Calculated properties

BiSrO$_3$ (R3) / r²SCAN / mean Bader charge (Sr): 1.62 e / mean Bader charge (Bi): 2.22 e / mean Bader charge (O): -1.28 e
InAgSe$_2$ (R$\bar{3}$m), (11$\bar{2}$0) plane strained biaxially by +1.5% / GGA-PBEsol / lowest optical phonon at the zone centre (negative if imaginary): 44.52 cm⁻¹
SmLaSiO$_5$ (P$\bar{1}$) / r²SCAN (remark: 4f levels left out) / calculated least direct gap: 4.30 eV
hexagonal C(0001)/hexagonal CdS(0001)A / r²SCAN+rVV10 / shortest distance across: 3.42 Å / interface dipole: -0.62 eV